DFT results

crystal, symmetry, theory, remark, result
CoPd, R-3m, optB88-vdW, -, total magnetization per formula unit 2.11 μ_B
BiTa3Sb12O32, #1, r2SCAN, -, total spin moment 0.00 μB per formula unit
intermetallic LaCo4Ga, #65, HSE06, other calculations of this phase find no net moment, total magnetic moment per formula unit 7.66 μB
K3Hg11, Immm, r2SCAN, -, net moment 0.00 μB/formula unit